{"formula": "BiBrCl2", "sg": "Cm, no. 8", "xc": "r²SCAN+rVV10", "ΔHf [eV atom⁻¹]": -1.07}
{"formula": "TlAu2GaS4", "sg": "I-4, no. 82", "xc": "HSE06+D3", "ΔHf [eV atom⁻¹]": -0.22}
{"formula": "LaIn3S6", "sg": "P21/m, no. 11", "xc": "r²SCAN+rVV10", "ΔHf [eV atom⁻¹]": -1.20}
{"formula": "H4SnNI3", "sg": "R3, no. 146", "xc": "PBEsol", "ΔHf [eV atom⁻¹]": -0.59}
{"formula": "MnPt2O6", "sg": "P-31m", "xc": "r2SCAN", "ΔHf [eV atom⁻¹]": -0.94}
{"formula": "LaAu2Ge2", "sg": "I4/mmm", "xc": "vdW-DF-cx", "ΔHf [eV atom⁻¹]": -0.64}
{"formula": "YPd6Sn4", "sg": "P-6m2", "xc": "r2SCAN", "ΔHf [eV atom⁻¹]": -0.63}
{"formula": "Cs2Rb2NaAg3S4", "sg": "Fmm2", "xc": "PBEsol", "ΔHf [eV atom⁻¹]": -0.74}
{"formula": "CaRhGa2", "sg": "Cmcm, no. 63", "xc": "r2SCAN", "ΔHf [eV atom⁻¹]": -0.69}
{"formula": "ScTi3Pd12", "sg": "P4/mmm, no. 123", "xc": "r2SCAN", "ΔHf [eV atom⁻¹]": -0.72}
{"formula": "Li3PaTi4O12", "sg": "Im-3, no. 204", "xc": "r2SCAN", "ΔHf [eV atom⁻¹]": -3.15}
{"formula": "alpha-Dy2S3", "xc": "optB86b-vdW", "ΔHf [eV atom⁻¹]": -2.22}
{"formula": "Ca2Ag5Al5", "sg": "Amm2", "xc": "r2SCAN", "ΔHf [eV atom⁻¹]": -0.25}
{"formula": "Bi4Ti4O13Se", "sg": "I-4, no. 82", "xc": "r²SCAN+rVV10", "ΔHf [eV atom⁻¹]": -2.23}
{"formula": "FePt2Au", "sg": "R-3m", "xc": "r²SCAN+rVV10", "remark": "doubtful: it includes the strain energy of another functional's geometry", "ΔHf [eV atom⁻¹]": -0.15}
{"formula": "SbGaO3", "sg": "Cm, no. 8", "xc": "r2SCAN", "ΔHf [eV atom⁻¹]": -1.71}
{"formula": "MgHgF4", "sg": "C2/c, no. 15", "xc": "r²SCAN+rVV10", "ΔHf [eV atom⁻¹]": -2.72}
{"formula": "LaRhIn4", "sg": "Pmma, no. 51", "xc": "r2SCAN", "ΔHf [eV atom⁻¹]": -0.60}
{"formula": "La2Au2S5O", "sg": "P1, no. 1", "xc": "SevenNet-l3i5+D3(BJ) (machine-learned potential)", "ΔHf [eV atom⁻¹]": -1.27}
{"formula": "Fe5Co6Al", "sg": "Immm, no. 71", "xc": "r2SCAN", "ΔHf [eV atom⁻¹]": -0.28}
{"formula": "Nb10Ge7", "sg": "P-31m, no. 162", "xc": "r2SCAN", "ΔHf [eV atom⁻¹]": -0.52}
{"formula": "CoHf2Se6", "sg": "P-3m1, no. 164", "xc": "r²SCAN+rVV10", "ΔHf [eV atom⁻¹]": -1.11}
{"formula": "Cd12Ge17B8O58", "sg": "P-4", "xc": "PBE+D3", "ΔHf [eV atom⁻¹]": -1.73}
{"formula": "Cs2ScRuO6", "sg": "Fm-3m", "xc": "r2SCAN", "ΔHf [eV atom⁻¹]": -1.78}
{"formula": "FeMoF6", "sg": "C2/m, no. 12", "xc": "r²SCAN+U", "ΔHf [eV atom⁻¹]": -2.69}
{"formula": "CdSiP2 chalcopyrite", "xc": "r2SCAN", "ΔHf [eV atom⁻¹]": -0.29, "measured": "formation enthalpy = -108.8 kJ/mol"}
{"formula": "BaCaAg4", "sg": "P6/mmm, no. 191", "xc": "r2SCAN", "ΔHf [eV atom⁻¹]": -0.28}
{"formula": "Y6NbS12", "sg": "R-3, no. 148", "xc": "r2SCAN", "ΔHf [eV atom⁻¹]": -2.03}
{"formula": "Na2TlPSe4", "sg": "I-42m, no. 121", "xc": "HSE06", "ΔHf [eV atom⁻¹]": -0.69}
{"formula": "Hf3Os2Tl", "sg": "P4/mmm, no. 123", "xc": "r2SCAN", "ΔHf [eV atom⁻¹]": -0.46}
{"formula": "TaRhCoPt", "sg": "Pmmm", "xc": "r2SCAN", "ΔHf [eV atom⁻¹]": -0.55}
{"formula": "Ba6PTe2Br3", "sg": "C2/m, no. 12", "xc": "r²SCAN+rVV10", "ΔHf [eV atom⁻¹]": -1.96}